Computed values

IrRh [P4/mmm] was studied in N12, where its volume of the conventional unit cell equals 27.75 Å³ and its number of formula units Z equals 1.
Bi1 Ga2 Sb1 [#122] was studied in DFT (PBEsol), where its unit-cell volume equals 481.0 Å³ and its number of atoms in the cell equals 16.
Within DFT-LDA, Mg2 O4 Sn1 [#36] is found to have a unit cell volume of 294.4 Å³ and a number of atoms in the cell of 28.
Nb2 O8 Ta1 V1 [#6] was studied in DFT (PBEsol), where its unit cell volume equals 135.6 Å³, its number of atoms in the cell equals 12 and its volume per atom equals 11.30 Å³.
C<sub>12</sub>H<sub>11</sub>N<sub>2</sub>O<sub>8</sub>V [#11] was studied in r2SCAN+rVV10, where its unit cell volume (Z = 2) equals 665.0 Å³.
Within DFT (PBE), Ge1 O4 Ti1 [#47] is found to have a unit cell volume of 123.1 Å³ and a number of formula units Z of 2.
Fe3 V1 [#69] was studied in MACE-MPA-0 (machine-learned potential), where its cell volume equals 185.2 Å³, its number of formula units Z equals 4 and its volume per atom equals 11.58 Å³.
Within optPBE-vdW, Nb1 Sn1 [#198] is found to have a unit cell volume of 164.8 Å³ and a number of atoms in the cell of 8.
Within PBE+D3(BJ), Ga1 In1 S2 [#160] is found to have a cell volume V (hexagonal axes) of 284.3 Å³ and a number of atoms in the cell of 12.
Pd3 Sc2 Y1 [#123] was studied in r2SCAN+D3(BJ), where its unit cell volume equals 112.0 Å³ and its number of atoms in the cell equals 6.
Within r2SCAN+D4, Ag1 Sb2 Te4 [#160] is found to have a unit-cell volume (hexagonal axes, Z = 3) of 619.5 Å³ and a volume per atom of 29.50 Å³.
Within r2SCAN+U, Ag1 Ba4 Cu2 Fe1 O8 [#131] is found to have a unit cell volume (32 atoms) of 505.0 Å³.
Within r2SCAN meta-GGA, Y2AgAl [Fm-3m] is found to have a unit cell volume of 385.9 Å³, a number of atoms in the cell of 16 and a volume per atom of 24.12 Å³.
Within r2SCAN+D3(BJ), Sb2Se2Te [C2/m] is found to have a unit cell volume of 288.5 Å³, a number of formula units Z of 2 and a volume per atom of 28.85 Å³.
Within PET-OMAD-S (machine-learned potential), CsCl-type MgLi is found to have a unit-cell volume (Z = 1) of 39.60 Å³.
Hf3 Si1 [#221] was studied in r2SCAN meta-GGA, where its unit cell volume (Z = 1) equals 76.90 Å³ and its volume per atom equals 19.22 Å³.